Simulation summary

r²SCAN gives the (001) surface of Te2O5 [P2_1] (O-terminated, with Te beneath) a calculated gap at face of 2.20 eV.

r²SCAN gives the Te 3d core level of MgCd7Te8 [F-43m] (reference: NiTe2, in space group 164) a binding energy from the valence band top of 571.96 eV, a binding energy shift of -0.66 eV, an initial state part of the shift of -1.64 eV and a screening part of the shift of 0.98 eV.

AM05 predicts that a sodium-for-germanium substitution (Na_Ge) in half-Heusler TiPtGe [F-43m] (substituted fraction x = 1/8) (remark: doubtful) has a net spin moment of the cell of 1.073 μB.

HSE06 with spin–orbit coupling predicts that holes in Sr6CaZr(BO3)6 [R-3] (remark: The holes are so heavy that they may hop rather than move in bands, which the calculation assumes) has a Seebeck coefficient at 900 K (doping 1e+18 per cm³) of 849 μV/K, a Seebeck coefficient at 900 K (doping 1e+19 per cm³) of 650 μV/K, a Seebeck coefficient at 900 K (doping 1e+20 per cm³) of 452 μV/K and a Seebeck coefficient at 900 K (doping 1e+21 per cm³) of 254 μV/K.

r²SCAN gives the (0001) surface of Ta2MoCo9 [P-3m1] (12.4 Å thick film) a mean distance to the nearest neighbour of 2.468 Å, a distance between the film's outermost nuclei of 10.26 Å and a shortest distance between two atoms of 2.404 Å.

HSEsol gives CuPt2S4 [P2/m] a calculated band gap of 0.94 eV.

r²SCAN+rVV10 gives TlPdPaS3 [Cmcm] a hole mass (along c) of 1.0 m_e, a hole mass (along b) of 1.7 m_e and a hole mass (along a) of 2.7 m_e.

PBEsol predicts that Mg2RuIn2Ga [C2/m] has a volume of 19.2 Å³ per atom.

r²SCAN gives Au8Sn2Si [C2/m] a unscreened plasma energy of free electrons of 6.01 eV, a least unscreened plasma energy over polarisations of 5.31 eV, a lowest plasmon of 11.57 eV, a plasmonic quality −ε1/ε2 at 633 nm of 1.1, a sunlight absorbed by an opaque piece of 24 % and a daylight through a 10 nm film of 25 %.

LDA gives TiTaGe2 [Pmmm] a formation energy of -0.27 eV per atom.

r²SCAN predicts that Rb2KTlF6 [C2/m] has a field gradient Vzz (Rb) of -2.86 ×10²¹ V/m², a field gradient's asymmetry (Rb) of 0.60, a quadrupole coupling size (Rb) of 9.22 MHz, a highest NQR line (Rb) of 4.88 MHz, a field gradient Vzz (K) of -1.13 ×10²¹ V/m² and a field gradient's asymmetry (K) of 0.40.

r²SCAN predicts that the (101) surface of D022 HfGa3 [I4/mmm] (ending in half a plane of Ga over Ga and Hf) has a work function of 4.47 eV.

r²SCAN predicts that filled beta-Mn-type Mo3Ni2N has a plasma frequency of 1.51 eV, a rms Fermi velocity of 1.75 ×10⁵ m/s and a resistivity times mean free path of 41.0 ×10⁻¹⁶ Ω m².

r²SCAN+rVV10 gives CsZnSbTe3 [Cmcm] a calculated band gap with spin-orbit coupling of 0.00 eV.

MS2 gives Al2NP [Pmn2_1] a calculated smallest direct gap of 0.633 eV.

r²SCAN predicts that MgRh2Ga2 [P4/mbm] has a field gradient Vzz (Ga) of -5.28 ×10²¹ V/m², a field gradient's asymmetry (Ga) of 0.19, a quadrupole coupling size (Ga) of 21.9 MHz and a highest NQR line (Ga) of 11.0 MHz.